| Crystal | Space group | Method | Remark | Result |
|---|---|---|---|---|
| Ti<sub>3</sub>NbC<sub>2</sub>N<sub>2</sub> | R3m, #160 | PET-MAD-S 1.6 (machine-learned potential) | - | unit cell volume (hexagonal axes) 244.7 Å³; number of atoms in the cell 24 |
| rock-salt GeSe | Fm-3m | RPBE | - | volume of the conventional unit cell 193.5 Å³; number of atoms in the cell 8; volume per atom 24.19 Å³ |
| BeAl<sub>6</sub>O<sub>10</sub> (beryllium hexaaluminate) | P2<sub>1</sub>/c, #14 | DFT (PBEsol) | - | volume of the conventional unit cell (136 atoms) 1186 Å³ |
| BaMn2As2 | I4/mmm | DFT (PBE) | not the ground state | cell volume V 205.0 Å³; number of formula units Z 2; volume per atom 20.50 Å³ |
| La2Sb | I4/mmm | DFT (PBE) | - | volume of the unit cell (12 atoms) 394.8 Å³ |
| Tl2Bi2Se5 | P-3m1 | rev-vdW-DF2 | - | unit cell volume (9 atoms) 253.6 Å³; volume per atom 28.18 Å³ |
| Cd3Ga3As3SeS2 | Cm | hybrid DFT (HSE06) | - | unit cell volume (24 atoms) 590.2 Å³ |
| InGaTe<sub>2</sub> | I222, #23 | DFT (PBEsol) | - | unit cell volume 454.9 Å³; number of formula units Z 4; volume per atom 28.43 Å³ |